DFT results

formula; symmetry; functional; result
C₁₈H₂₁O₆P; P1; r2SCAN+rVV10; "nearest neighbours (C–H) 1.08 Å; nearest neighbours (C–O) 1.20 Å; nearest neighbours (C–C) 1.36 Å; nearest neighbours (P–O) 1.47 Å"
Ag₃SnAs₇; P2₁/m; HSE06 hybrid DFT; "complexity factor of the holes in HSE06 1.8; hole mass in HSE06, in the lightest direction 0.60 mₑ; hole mass in HSE06, in the heaviest direction 0.98 mₑ; least vertical distance from the holes' band to the next, near its edge, in HSE06 0.10 eV; assured complexity factor of the holes in HSE06 1.8; assured density-of-states mass of the holes in HSE06 1.14 mₑ"